With r2SCAN meta-GGA, we obtain for tetragonal Ti4CrIn3 (P4/mmm) a unit cell volume of 142.2 Å³ and a number of atoms in the cell of 8.

Calculations on cubic Ca2ZnSn (Fm-3m) with r2SCAN0 yield a unit cell volume (Z = 4) of 432.7 Å³ and a volume per atom of 27.05 Å³.

With SevenNet-0 (machine-learned potential), we obtain for monoclinic ScV2O6 (C2/m) a unit cell volume (18 atoms) of 256.8 Å³.

Calculations on tetragonal Ir5Au (P4/mmm) with PET-OMat-S (machine-learned potential) yield a unit cell volume of 90.39 Å³ and a number of atoms in the cell of 6.

Calculations on orthorhombic Sc15OsMo8O48 (Fmm2) with r2SCAN meta-GGA yield a unit cell volume of 3349 Å³, a number of formula units Z of 4 and a volume per atom of 11.63 Å³.

With DFT-LDA, we obtain for BaCa2Si6 (R-3) a unit cell volume (hexagonal axes) of 584.6 Å³ and a number of formula units Z of 3.

With DFT (PBE), we obtain for tetragonal La5Mn4AuAl15 (I4mm) a unit cell volume of 1040 Å³ and a number of formula units Z of 2.

Calculations on tetragonal Ba3Sc2O5Cl2 (I4/mmm) with r2SCAN+rVV10 yield a unit cell volume (24 atoms) of 430.6 Å³ and a volume per atom of 17.94 Å³.